Calculated properties

| Compound | Space group | Theory | Site-resolved magnetic moment (Mo) [μB] |
|---|---|---|---|
| C$_{5}$H$_{10}$Cl$_{3}$MoO$_{2}$ | P$\bar{1}$, #2 | r2SCAN+rVV10 | 0.36 |